First-principles data

Crystal  Space group  Functional  Effective hole mass along a direction tilted 7° from the normal to the b–c plane [m_0]  Hole effective mass along the b axis [m_0]  Hole effective mass at 7° from the c axis [m_0]
monoclinic LiBH₄·H₂O  P2₁/c  r²SCAN+rVV10  5.8  9.1  20